DFT results

When an isolated sheet of CrSbS3 (chromium antimony trisulfide) (ε_biax = -1.2% in plane) is calculated with DFT-PBEsol, the mean distance to the nearest neighbour is 2.389 Å, the height between the outermost atoms is 6.329 Å, the shortest distance from S to its first shell of neighbours is 2.209 Å and the longest distance from S to its first shell of neighbours is 2.618 Å.
When tetragonal GeSi3 (P-4m2) ((001) biaxial strain, ε_∥ = -2.4%, ε_⊥ = 0) is calculated with DFT-r2SCAN, the mean distance to the nearest neighbour is 2.332 Å, the shortest distance from Si to its first shell of neighbours is 2.324 Å and the longest distance from Si to its first shell of neighbours is 2.355 Å.
We ran DFT-PBEsol on orthorhombic OsB2 (Pmmn) (+2.4% biaxial strain in the (010) plane, other dimensions held) and found that its mean distance to the nearest neighbour is 1.950 Å, its shortest distance from Os to its first shell of neighbours is 2.199 Å and its longest distance from Os to its first shell of neighbours is 2.345 Å.
We ran DFT-PBEsol on hexagonal Sn (tin) (P6_3/mmc) and found that its mean distance to the nearest neighbour is 2.824 Å, its lattice constant a is 4.618 Å, its lattice constant c is 15.09 Å and its mean distance from the Sn site to its 4 nearest neighbours is 2.829 Å.
When zinc-blende AlP (F-43m) (+2.4% shear strain between [110] and [001]) is calculated with DFT-PBEsol, the mean distance to the nearest neighbour is 2.358 Å, the shortest distance from P to its first shell of neighbours is 2.358 Å and the longest distance from P to its first shell of neighbours is 2.379 Å.
We ran DFT-PBEsol on trigonal AuPd2In (P-3m1) (constrained to the AuAg2In lattice) and found that its mean distance to the nearest neighbour is 2.867 Å and its mean distance from the Pd site to its 12 nearest neighbours is 2.954 Å.
When hexagonal Mo2CGe (P6_3/mmc) (constrained to the Ti2CGe lattice) is calculated with DFT-PBEsol, the mean distance to the nearest neighbour is 2.260 Å and the mean distance from the Mo site to its 3 nearest neighbours is 2.108 Å.
When monoclinic GaAlO3 (P2_1) (uniaxial strain ∥ [100]: +1.5%, transverse dimensions constant) is calculated with DFT-PBEsol, the mean distance to the nearest neighbour is 1.749 Å, the shortest distance from O to its first shell of neighbours is 1.700 Å and the longest distance from O to its first shell of neighbours is 1.903 Å.
We ran DFT-PBEsol on hexagonal Ti2CGa (P6_3/mmc) (constrained to the Ti2CSn lattice) and found that its mean distance to the nearest neighbour is 2.329 Å and its mean distance from the Ga site to its 12 nearest neighbours is 3.027 Å.
When cubic RuS2 (ruthenium disulfide) (Pa-3) (constrained to the RuSe2 lattice) is calculated with DFT-PBEsol, the mean distance to the nearest neighbour is 2.383 Å and the mean distance from the S site to its 4 nearest neighbours is 2.441 Å.
When a (010)-oriented orthorhombic MgZn2O3 surface (Imm2) (4.9 Å thick film) is calculated with DFT-PBE, the mean distance to the nearest neighbour is 1.904 Å, the distance between the film's outermost nuclei is 3.191 Å and the shortest distance between two atoms is 1.876 Å.
When the (0001) surface of C40 NbSi2 (P6222) (4.4 Å film) is calculated with DFT-r2SCAN, the mean distance to the nearest neighbour is 2.570 Å, the distance between the film's outermost nuclei is 2.292 Å and the shortest distance between two atoms is 2.570 Å.
When a (100)-oriented T′-lanthanum cuprate surface (9.9 Å thick film) is calculated with DFT-PBEsol, the mean distance to the nearest neighbour is 2.135 Å, the distance between the film's outermost nuclei is 8.061 Å and the shortest distance between two atoms is 1.860 Å.
We ran DFT-PBEsol on tetragonal CuGaSe2 (copper gallium diselenide) (I-42d) (constrained to the CuGaS2 lattice) and found that its mean distance to the nearest neighbour is 2.267 Å and its mean distance from the Se site to its 4 nearest neighbours is 2.282 Å.
When Zr3NbN4 (Pm-3m) (on the lattice of Ti3NbN4) is calculated with DFT-PBEsol, the mean distance to the nearest neighbour is 2.128 Å and the mean distance from the Zr site to its 6 nearest neighbours is 2.128 Å.
We ran DFT-PBEsol on tetragonal B2NP (I-42d) ((110) biaxial strain, ε_∥ = +1.5%, ε_⊥ = 0) and found that its mean distance to the nearest neighbour is 1.717 Å, its shortest distance from N to its first shell of neighbours is 1.643 Å and its longest distance from N to its first shell of neighbours is 1.655 Å.
We ran DFT-PBEsol on NaCl-type barium selenide ((001) biaxial strain, ε_∥ = +1%, ε_⊥ = 0) and found that its mean distance to the nearest neighbour is 3.279 Å, its shortest distance from Se to its first shell of neighbours is 3.279 Å and its longest distance from Se to its first shell of neighbours is 3.312 Å.
We ran DFT-PBEsol on tetragonal AgTi3 (I4/mmm) (constrained to the AgAl3 lattice) and found that its mean distance to the nearest neighbour is 2.854 Å and its mean distance from the Ti site to its 12 nearest neighbours is 2.854 Å.
We ran DFT-PBEsol on trigonal InAuPdSb (P3m1) (constrained to the InAuCuSb lattice) and found that its mean distance to the nearest neighbour is 2.674 Å and its mean distance from the Pd site to its 8 nearest neighbours is 2.700 Å.
When a (100)-oriented FeB-type hafnium monosilicide surface (Pnma) (10.2 Å thick film) is calculated with DFT-PBEsol, the mean distance to the nearest neighbour is 2.538 Å, the distance between the film's outermost nuclei is 8.608 Å and the shortest distance between two atoms is 2.419 Å.
We ran DFT-PBEsol on HfN (P63/mmc) (on the lattice of NbN) and found that its mean distance to the nearest neighbour is 2.194 Å and its mean distance from the Hf site to its 6 nearest neighbours is 2.194 Å.
We ran DFT-PBEsol on B1 calcium selenide (uniaxial strain ∥ [001]: +3%, transverse dimensions constant) and found that its mean distance to the nearest neighbour is 2.931 Å, its shortest distance from Se to its first shell of neighbours is 2.931 Å and its longest distance from Se to its first shell of neighbours is 3.019 Å.
When cubic LuLi (Pm-3m) (constrained to the LuAu lattice) is calculated with DFT-PBEsol, the mean distance to the nearest neighbour is 3.012 Å and the mean distance from the Li site to its 8 nearest neighbours is 3.012 Å.
When YB6 (Pm-3m) (+4.5% biaxial strain in the (001) plane, other dimensions held) is calculated with DFT-r2SCAN, the mean distance to the nearest neighbour is 1.886 Å, the shortest distance from Y to its first shell of neighbours is 3.079 Å and the longest distance from Y to its first shell of neighbours is 3.131 Å.
When trigonal SrGaGeH (P3m1) ((0001) biaxial strain, ε_∥ = +1.5%, ε_⊥ = 0) is calculated with DFT-PBEsol, the mean distance to the nearest neighbour is 2.128 Å, the shortest distance from H to its first shell of neighbours is 1.746 Å and the longest distance from H to its first shell of neighbours is 1.746 Å.
We ran DFT-PBEsol on hexagonal NiS (nickel(II) sulfide) (P6_3/mmc) (constrained to the NiSe lattice) and found that its mean distance to the nearest neighbour is 2.463 Å and its mean distance from the S site to its 6 nearest neighbours is 2.463 Å.
When cubic HfC (hafnium carbide) (Fm-3m) (constrained to the TaC lattice) is calculated with DFT-PBEsol, the mean distance to the nearest neighbour is 2.220 Å and the mean distance from the Hf site to its 6 nearest neighbours is 2.220 Å.
When bcc molybdenum (+3% shear deformation between [110] and [001]) is calculated with DFT-PBEsol, the mean distance to the nearest neighbour is 2.671 Å, the shortest distance from Mo to its first shell of neighbours is 2.671 Å and the longest distance from Mo to its first shell of neighbours is 2.748 Å.
We ran DFT-r2SCAN on a (100)-oriented orthorhombic HfSnO4 surface (Cmmm) (16.9 Å thick film) and found that its mean distance to the nearest neighbour is 2.033 Å, its distance between the film's outermost nuclei is 16.18 Å and its shortest distance between two atoms is 1.955 Å.
We ran DFT-PBEsol on rutile iridium oxide ((001) biaxial strain, ε_∥ = +2.4%, ε_⊥ = 0) and found that its mean distance to the nearest neighbour is 1.992 Å, its shortest distance from O to its first shell of neighbours is 1.992 Å and its longest distance from O to its first shell of neighbours is 2.010 Å.
When the (0001) surface of rhombohedral In2S3 (indium sulfide) (R-3c) (8.9 Å thick film) is calculated with DFT-PBE, the mean distance to the nearest neighbour is 2.606 Å, the distance between the film's outermost nuclei is 6.088 Å and the shortest distance between two atoms is 2.541 Å.
We ran DFT-PBEsol on Sr2ZnN2 (I4/mmm) (on the lattice of Ca2ZnN2) and found that its mean distance to the nearest neighbour is 2.066 Å and its mean distance from the Sr site to its 5 nearest neighbours is 2.510 Å.